PET-OMat-S (machine-learned potential) run on Ti8Fe6IrPt (I4/mmm) finished: bulk modulus = 183 GPa
r2SCAN meta-GGA run on Na2InCrS4 (P2/m) finished: nearest neighbours (Cr–S) = 2.47 Å, nearest neighbours (In–S) = 2.61 Å, nearest neighbours (Na–S) = 2.80 Å
r2SCAN meta-GGA run on A15 Nb3Ir, neutral point defect Vac_Nb, under niobium-rich conditions finished: defect formation energy = 3.19 eV
MACE-MPA-0 (machine-learned potential) run on CrCo5Cu2 (I4/mmm) finished: elastic constant C44 = 133.2 GPa, Poisson's ratio (Hill average) = 0.279
r²SCAN + SOC run on CuInTeS (R3m), electrons (remark: The undoped crystal's own electrons and holes change the coefficient by 10 μV/K or more up to 10²⁰ per cm³ at 300 K, up to 10²¹ at 600 K and up to 10²¹ at 900 K, and the second set's often at heavier doping and lower temperature too. Those values hang on the overlap, and on giving electrons and holes the same relaxation time. r2SCAN can close a real gap. HSE06 gives these bands no gap) finished: Seebeck coefficient at 300 K (doping 1e+18 per cm³) = -13 μV/K, Seebeck coefficient at 300 K (doping 1e+19 per cm³) = -13 μV/K, Seebeck coefficient at 300 K (doping 1e+20 per cm³) = -14 μV/K, Seebeck coefficient at 300 K (doping 1e+21 per cm³) = -35 μV/K
r2SCAN meta-GGA run on Mg2ZnS2Se (Cmc2_1), (110)-oriented surface, 6.0 Å thick film finished: surface ionization energy = 6.54 eV
r²SCAN+U run on MnTiO3 (C2/m) finished: electron density of states mass = 4.1 m_e, effective density of conduction states at 300 K = 2.1e+20 per cm³, distance to the next conduction band of its spin = 0.18 eV, hole mass = 6.3 m_e, hole density of states mass = 8.3 m_e, effective density of valence states at 300 K = 6e+20 per cm³
r2SCAN meta-GGA run on CoTi2S4 (C2/m) finished: shear modulus = 60.4 GPa, Young's modulus = 146 GPa, Poisson ratio = 0.21, density = 4.12 g/cm³, hydrostatic bulk modulus = 82.2 GPa, universal anisotropy index = 0.23
GGA-PBEsol run on Na4IrO4 (C2/m) finished: lowest optical phonon at the zone centre (negative if imaginary) = 106.5 cm⁻¹
PET-OMat-S (machine-learned potential) run on CsCl-type IrAl, ε = -2.25% along [001], all other strain components zero finished: lowest optical phonon at the zone centre (negative if imaginary) = 292.9 cm⁻¹
B3LYP run on yttrium orthovanadate (I4_1/amd) finished: computed least direct gap = 4.79 eV [experimental value: band gap = 3.8 eV]
mBJ run on HfV2WO10 (P4), neutral point defect Va_V, supercell size: 28 atoms finished: net spin moment of the cell = 1 μB, largest spin moment on one atom = 0.253 μB
r2SCAN meta-GGA run on SrPbTeO6 (P312) finished: lowest optical phonon at the zone centre (negative if imaginary) = 88.40 cm⁻¹, mean lattice thermal conductivity at 300 K = 5.227 W/(m K), lattice thermal conductivity across the c axis at 300 K = 6.100 W/(m K), lattice thermal conductivity along the c axis at 300 K = 3.481 W/(m K), mean lattice thermal conductivity at 300 K with a single isotope of each element = 5.252 W/(m K)
r2SCAN meta-GGA run on L12 Fe3Pt (remark: has imaginary modes; without LO-TO splitting) finished: top optical phonon = 276 cm⁻¹
HSE06 hybrid DFT run on AgCdAsS3 (P4_322) finished: net moment = 0.00 μB per atom
r2SCAN meta-GGA run on Hf4N3 (R3m), (10-17)-oriented surface finished: surface energy = 1.87 J/m²
LAK run on VAl (P2_1/m) finished: density of states within about 0.2 eV of the Fermi level = 0.555 states/eV per atom, mean Fermi velocity = 3.200 10⁵ m/s
r2SCAN meta-GGA run on niobium monosulfide (Pnma) finished: electrons per atom (filled shells, Nb 4d) = 4.3, band centre from the Fermi level (filled shells, Nb 4d) = -3.39 eV, electrons per atom (filled shells, S 3p) = 4.4, band centre from the Fermi level (filled shells, S 3p) = -5.95 eV
r²SCAN with HSE06's shift run on a-Ge11As18Sb15Se56 (remark: a learned potential made the glass; this method failed a lab check: Tauc gap, between like materials) finished: computed Tauc gap = 1.508 eV
HSE06 hybrid DFT run on MgTa2Co3Sb3 (Cc) finished: computed band gap = 1.48 eV
HSE06 hybrid DFT run on alpha-Al2O3 (R-3c), Si on Al's site next to a vacancy of O (remark: Si_Al–v_O can rearrange into a lower defect) finished: transition level above valence band (-1/-2) = 6.89 eV, transition level below conduction band (-1/-2) = 1.21 eV
r²SCAN + SOC run on Ga2AlTe3 (C2/m) finished: valence spin splitting = 0.00 meV, valence spin splitting coefficient α = 0.00 eV Å, conduction spin splitting = 0.00 meV, conduction spin splitting coefficient α = 0.00 eV Å
r²SCAN+rVV10 run on AgCuSb2Se4 (C2) finished: electrons per atom (filled shells, Sb 5p) = 2.5, electrons per atom (filled shells, Se 4p) = 4.6, band centre from the Fermi level (filled shells, Se 4p) = -3.71 eV
r²SCAN+rVV10 run on Bi16Te3 (R-3m) finished: states at Fermi level with spin-orbit coupling = 0.05 per eV per atom